Simulation summary

Q: What does r2SCAN give for Ga1 In4 Sn2 (R3̄m, no. 166)?
A: The Vzz at the Ga nucleus is 6.46 ×10²¹ V/m², the EFG asymmetry parameter η at the Ga site is 0.00, the unsigned quadrupole coupling constant (QCC) of Ga is 26.7 MHz, the highest pure quadrupole resonance frequency of gallium is 13.4 MHz, the Vzz at the Sn nucleus is 6.61 ×10²¹ V/m² and the EFG asymmetry parameter η at the Sn site is 0.00.

Q: What does PBEsol give for D019 Fe₃Ga?
A: The current-weighted average electron MFP ⟨ℓ⟩ at room temperature is 7.3 nm and the net majority-spin polarisation of the electric current is 44 %.

Q: What does r2SCAN-L give for Ba1 Mn2 Sn2 (I4/mmm, no. 139)?
A: The near-Fermi-level density of states (DOS, window half-width ≈ 0.2 eV) is 0.308 states/eV per atom and the largest atomic spin magnetic moment is 3.873 Bohr magnetons.

Task: estimate the r2SCAN+rVV10 result for Ag1 Br2 Cs1 (Cmcm, no. 63).
Answer: elastic tensor component C11 27.4 GPa, elastic tensor component C12 19.9 GPa, elastic tensor component C13 16.2 GPa, elastic tensor component C22 38.2 GPa, elastic tensor component C23 14.8 GPa and elastic tensor component C33 35.7 GPa

Task: estimate the r2SCAN result for In1 N2 S1 Ti4 (P6̄m2, no. 187).
Answer: width of the energy range where the principal components of Re ε differ in sign 0.00 eV and mean imaginary dielectric constant ε₂ due to interband transitions at wavelengths of 800 to 2500 nm 32

Task: estimate the r2SCAN+rVV10 with HSE06 band edges result for an YScO₃(100)/CuGaSe₂(110) junction.
Answer: Ev(film) - Ev(substrate) -2.76 eV and Ec(film) - Ec(substrate) 2.18 eV

Task: estimate the r2SCAN result for B4 Co4 Sr1 (P4₂/n, no. 86).
Answer: number of 3d electrons per cobalt atom in filled states 7.8, occupied Co 3d band center relative to the Fermi level -2.46 eV, number of 2p electrons per boron atom in filled states 2.7 and occupied B 2p band center relative to the Fermi level -4.23 eV

Q: What does r2SCAN+rVV10 give for C₈H₁₆CuN₈Pt (P1̄, no. 2)?
A: The shortest N–H bond length is 1.02 Å, the shortest C–H bond length is 1.09 Å, the shortest C–N bond length is 1.16 Å, the shortest Pt–C bond length is 1.98 Å and the shortest Cu–N bond length is 2.01 Å.

Q: What does r2SCAN+U give for NiP5O14 (P21/c)?
A: The E_hull is 64 meV/atom and the density is 2.88 g/cm^3.

Q: What does the study of a molecule's splitting in DFT (r2SCAN, on a path from the gas that only a learned potential relaxed) give for Nd2 Ni1 Ru1(100) surface (P2₁/m, no. 11) (remark: on (100))?
A: The Ea(H₂S(g) dissociative adsorption, r2SCAN) is 0.00 eV.

Task: estimate the PBEsol result for ordered Mg₀.₅Zn₀.₅Hf (P4mm, no. 99).
Answer: min. optical phonon freq. at Γ (imag. as negative) 93.95 cm^-1, ab-plane electron-phonon resistivity at room temperature 42.45 μΩ·cm, phonon-limited resistivity along the c axis at room temperature 80.37 μΩ·cm, electron-phonon coupling constant λ 0.730 and 300 K electron mean free path 3.095 nm

Task: estimate the r2SCAN result for Pb1 Sn1 Te2(112̄0) surface (R3̄m, no. 166) (d_slab = 11.2 Å).
Answer: calculated minimum direct energy gap 0.291 eV

Task: estimate the r2SCAN result for Ag2 Au1 Sc3 (P4/mmm, no. 123).
Answer: mean Bader charge on scandium atoms 1.59 e, mean Bader charge on silver atoms -1.49 e and mean Bader charge on gold atoms -1.79 e

Task: estimate the PBEsol result for Al1 In6 Sb7 (R3m, no. 160).
Answer: volume per atom 34 Å^3/atom

Q: What does HISS give for the (100) surface of UO3 (P212121) (5.2 Å film)?
A: The surface electron affinity χ is 4.3 eV.

Task: estimate the r2SCAN result for Ag1 Al1 Ga2 Y1 (I4̄m2, no. 119).
Answer: reflectivity at 450 nm 54 %, reflectivity at 550 nm 52 %, reflectivity at 633 nm 55 % and reflectivity at 650 nm 56 %

Task: estimate the r2SCAN+rVV10 result for Cs3 Dy1 Pm2 Se6 (C2/m, no. 12).
Answer: formation energy from the elements -2.0 eV per atom

Q: What does r2SCAN+rVV10 with HSE06 band edges give for a Sn antisite on the Te site in SnTe (tin telluride) (Pnma, no. 62) (in the growth regime where the defect forms most readily)?
A: The defect formation energy E^f for a mid-gap Fermi level is 1.25 eV.

Q: What does r2SCAN give for β-rhenium dioxide?
A: The E_hull is 0.0 meV/atom, the atomization energy per atom is 6.05 eV per atom, the density is 11.61 g/cm^3 and the ΔEf with SOC is -1.621 eV per atom.
When ReO2 (Pbcn) is measured, the density is 11.4 g/cm³ (orthorhombic) and the formation enthalpy is -449 kJ/mol (orthorhombic, 298 K).

Task: estimate the r2SCAN+rVV10 and r2SCAN result for ordered In₀.₅Al₀.₅Sb (I4̄2d, no. 122).
Answer: conduction-band Fröhlich electron–phonon coupling constant 0.065, stabilisation energy of the electron polaron 1.7 meV, conduction-band polaron mass 0.068 m0, Fröhlich polaron coupling constant for holes 0.152, binding energy of the hole polaron 3.9 meV and average energy of the polar longitudinal-optic modes 26 meV

Q: What does r2SCAN+rVV10 give for tetragonal copper cadmium germanium selenide?
A: The density is 5.73 g/cm^3, the decomposition energy (negative if stable) is 3 meV/atom and the atomization energy per atom is 3.45 eV per atom.
As measured, Cu2CdGeSe4 (I-42m) has a density of 5.707 g/cm³ (stannite, 300 K, X-ray).

Task: estimate the r2SCAN with HSE06 band edges result for In replacing Cd in Cd1 S3 Zn2 (Cc, no. 9) (in the growth regime where the defect forms most readily) (remark: further charges may be stable).
Answer: defect formation energy E^f for a mid-gap Fermi level -0.24 eV

Task: estimate the PBEsol result for Al1 O6 Sc1 Zn3 (R3m, no. 160).
Answer: hole effective mass mh* harmonically averaged over directions 1.083 m0

Q: What does r2SCAN give for Ca1 Mg2 Np1 O6 (R3, no. 146)?
A: The E_hull is 61 meV/atom, the atomization energy per atom is 5.77 eV per atom, the density is 5.66 g/cm^3 and the ΔEf with SOC is -3.110 eV per atom.